Calculated properties

Q: What does TM give for Ag2FH2Rb [I4/mmm] (remark: doubtful)?
A: The me* is 0.17 mₑ.

Task: estimate the HSE result for Ta on Zr's site next to a vacancy of Zr in monoclinic ZrO2 [P21/c] (remark: the host may rearrange around Ta_Zr–v_Zr(0)).
Answer: spin magnetic moment in the 0 charge state 1 μ_B